[DFT-r2SCAN] rhombohedral MgHfO₃ (magnesium hafnate) (space group R-3), (10-14) surface, terminated by half a layer of O over 2 O and MgHf, from the bulk band edges: surface ionization potential = 7.6 eV
[DFT-r2SCAN] B-V2O5 (space group C2/c), (111) surface, ending in O over O and O, from the bulk band edges: surface ionization potential = 7.9 eV
[DFT-HSE06] orthorhombic BaCrF₅ (space group P2₁2₁2₁), (110) surface, terminated by half a layer of F over half a layer of F and F, from the bulk band edges: surface ionization potential = 8.5 eV
[DFT-HSE06] Ruddlesden–Popper La₂Li₂O₁₀Ti₃, (101) surface, terminated by Li over O, from the bulk band edges: surface ionization potential = 7.0 eV
[HSE12] triclinic AuS₂Sb (space group P-1), (100) surface, 10.7 Å slab: surface ionization potential = 6.3 eV
[r²SCAN+rVV10] orthorhombic TlPbI₃ (thallium lead iodide) (space group Cmcm), (001) surface, terminated by half a layer of TlI over I, from the bulk band edges: surface ionization potential = 6.1 eV
[r²SCAN+rVV10] monoclinic Ag₂In₂S₃Se (space group C2), (110) surface, terminated by Ag over S and Ag, from the bulk band edges: surface ionization potential = 5.9 eV
[DFT-r2SCAN] double perovskite strontium yttrium ruthenate, (10-1) surface, terminated by O over O and O, from the bulk band edges: surface ionization potential = 5.3 eV